Simulation summary

T1-Mo$_{5}$Si$_{3}$
functional: r2SCAN0
unit cell volume (Z = 4): 447.0 Å³

As3 Co4 In1 (P-6m2)
functional: r2SCAN+rVV10
unit cell volume: 114.8 Å³
number of formula units Z: 1
volume per atom: 14.35 Å³

Ca1 Pd6 Si4 Zr1 (P6/mmm)
functional: DFT (PBE)
unit cell volume: 201.7 Å³
number of atoms in the cell: 12

Ni1 V1 (Pm-3m)
functional: r2SCAN+rVV10
unit cell volume: 24.51 Å³
number of formula units Z: 1
volume per atom: 12.26 Å³

Al4 Os1 Si2 Tb2 (I4/mmm)
functional: DFT (r2SCAN)
unit cell volume (18 atoms): 342.2 Å³

As2 Te2 W1 (P3m1)
functional: r2SCAN+rVV10
unit cell volume: 129.7 Å³
number of atoms in the cell: 5
volume per atom: 25.94 Å³

Ca2Rh3Ir3B4 (P2/m)
functional: DFT (r2SCAN)
unit cell volume (Z = 1): 157.7 Å³
volume per atom: 13.14 Å³

Al2 As3 Ga2 P1 (Pmm2)
functional: HSEsol
unit cell volume: 174.1 Å³
number of formula units Z: 1

TiTa3Pt8 (Amm2)
functional: DFT (r2SCAN)
unit cell volume: 382.8 Å³
number of atoms in the cell: 24

Pt2 Sc1 Y1 (P2$_{1}$/m)
functional: DFT (r2SCAN)
unit cell volume (Z = 2): 158.6 Å³

Ba1 Ca1 Ge1 S4 (P2$_{1}$/m)
functional: PET-OMat-S (machine-learned potential)
unit cell volume (Z = 2): 369.0 Å³
volume per atom: 26.36 Å³

Br2 Co5 S4 (P-4m2)
functional: r2SCAN+rVV10
unit cell volume: 220.6 Å³
number of atoms in the cell: 11